Calculated properties

[r²SCAN+rVV10] W(110)/olivine-structured BeAl₂O₄(100) stack: interface spacing = 2.10 Å
[r²SCAN+rVV10] W(110)/ilmenite-structured MgTiO₃(101̄4) stack: interface spacing = 1.38 Å
[r²SCAN+rVV10] Pt₃Sn(111)/MnP-structured NiGe(011) stack: interface spacing = 1.90 Å
[r²SCAN+rVV10] Re(0001)/lithium niobate-structured LiNbO₃(112̄0) stack: interface spacing = 1.29 Å